Calculated properties

| Crystal | Space group | Functional | Remark | Result |
|---|---|---|---|---|
| ScLaB₂O₆ | #148 | DFT-PBEsol | - | conventional cell volume (hexagonal axes, 30 atoms) 350.5 Å³ |
| parkerite-type Bi₂Pd₃Se₂ | - | DFT-PBE | - | unit cell volume (Z = 4) 637.1 Å³ |
| Li₆Sb₂SeS₅ | #1 | PET-OMat-S (machine-learned potential) | - | unit cell volume (14 atoms) 297.0 Å³; volume per atom 21.22 Å³ |
| Al₂In₄B₂Sb₃As₅ | #38 | DFT (LDA) | - | unit cell volume 766.2 Å³; number of formula units Z 2 |
| SnTaSe₂ (tin tantalum selenide) | #187 | DFT-r2SCAN | - | volume of the conventional unit cell (4 atoms) 94.56 Å³ |
| Ni3Fe2O6 | C2/m | r²SCAN+U | - | volume of the conventional unit cell 218.2 Å³; number of formula units Z 2; volume per atom 9.920 Å³ |
| VSbO2F2 | C2/c | PBE+U | - | conventional cell volume (24 atoms) 337.0 Å³; volume per atom 14.04 Å³ |
| ScFeGeSe₅ | #2 | r²SCAN+rVV10 | - | unit cell volume 798.7 Å³; number of atoms in the cell 32 |
| Ag₃Mg₂BiO₆ (silver magnesium bismuth oxide) | #12 | DFT (LDA) | - | cell volume V 317.8 Å³; number of atoms in the cell 24 |
| NiFeRh₄La₂B₂ | #139 | SevenNet-l3i5 (machine-learned potential) | - | volume of the conventional unit cell 306.0 Å³; number of atoms in the cell 20; volume per atom 15.30 Å³ |
| GeSeS | #14 | r²SCAN+rVV10 | - | unit cell volume (Z = 4) 312.7 Å³ |
| Ti₂CSi | #59 | DFT-PBE | - | volume of the conventional unit cell (Z = 2) 106.6 Å³ |
| TaNbCu2Al2 | Amm2 | DFT-r2SCAN | - | volume of the unit cell 346.6 Å³; number of formula units Z 4 |
| Ba-Rh-Ni compound BaRh₃Ni₂ | #191 | DFT-PBEsol | - | unit cell volume (6 atoms) 97.97 Å³ |
| Cs2Li2SSe | P4mm | DFT-HSE06 | - | unit-cell volume 166.0 Å³; number of formula units Z 1 |
| HfMoN2 | P-6m2 | MACE-MPA-0 (machine-learned potential) | - | cell volume (4 atoms) 49.72 Å³ |
| ZrSi₅N₈ | #6 | GFN1-xTB (tight binding) | - | unit cell volume (Z = 1) 168.2 Å³ |
| BiTaO4 | I41/a | AM05 | - | cell volume V (24 atoms) 318.1 Å³ |
| La-Zn-Cd-Ga compound La₂Zn₂CdGa₂ | #12 | SevenNet-0 (machine-learned potential) | - | cell volume 319.7 Å³; number of formula units Z 2 |
| ZrTi₂O₅ (zirconium titanium oxide) | #12 | r²SCAN+U | - | cell volume (16 atoms) 199.5 Å³ |
| Sc₅SiTe₄ | #87 | PET-OMAD-S (machine-learned potential) | - | unit cell volume 469.4 Å³; number of atoms in the cell 20 |
| NiPd6TlH2 | P4/mmm | DFT-PBEsol | - | volume of the unit cell 124.2 Å³; number of formula units Z 1; volume per atom 12.42 Å³ |
| Ga₃Al₂P₅ (gallium aluminum phosphide) | #160 | GFN1-xTB (tight binding) | - | unit cell volume (hexagonal axes) 660.6 Å³; number of formula units Z 3; volume per atom 22.02 Å³ |
| Cd3HgZnS5 | R3m | Stillinger-Weber (force field) | - | cell volume V (hexagonal axes) 713.0 Å³; number of formula units Z 3 |
| K₂SiAs₂ | #72 | r²SCAN+rVV10 | - | unit cell volume 579.4 Å³; number of formula units Z 4 |
| Sc₂GaCu₃O₆ (scandium gallium copper oxide) | #12 | PET-MAD-S 1.6 (machine-learned potential) | - | volume of the unit cell (24 atoms) 291.1 Å³ |
| B5N3As2 | Cm | MACE-MPA-0 (machine-learned potential) | doubtful: it relaxed to a cell whose proportions differ from the given one's by over 8% | cell volume 175.0 Å³; number of atoms in the cell 20 |
| Pb2Hg3Te5 | I-4m2 | DFT-r2SCAN | - | volume of the unit cell 805.4 Å³; number of formula units Z 2 |
| GeSiO₄ | #82 | DFT-r2SCAN | - | volume of the conventional unit cell 183.4 Å³; number of formula units Z 2 |
| IrAlO4 | P-421m | DFT-PBEsol | - | cell volume V 117.2 Å³; number of formula units Z 2 |
| TiPdSi (titanium palladium silicide) | #216 | DFT-PBE | - | volume of the unit cell 204.0 Å³; number of formula units Z 4; volume per atom 17.00 Å³ |
| CaKClBr₂ | #63 | PET-OMat-S (machine-learned potential) | - | unit cell volume 639.6 Å³; number of atoms in the cell 20 |